{"compound": "Al₂AgTi", "space_group": "P6̄m2, #187", "method": "BEEF-vdW", "cell volume [Å³]": 66.89, "number of atoms in the cell": 4}
{"compound": "Zn4Ga2TaSbN8", "space_group": "Pm", "method": "r2SCAN", "cell volume [Å³]": 197.9, "number of formula units Z": 1}
{"compound": "MgSrBa₂S₄", "space_group": "P2/m, #10", "method": "r2SCAN", "cell volume [Å³]": 221.0, "number of atoms in the cell": 8, "volume per atom [Å³]": 27.63}
{"compound": "K3(O2)I", "space_group": "P4/mmm", "method": "HSEsol", "cell volume [Å³]": 159.4, "number of formula units Z": 1}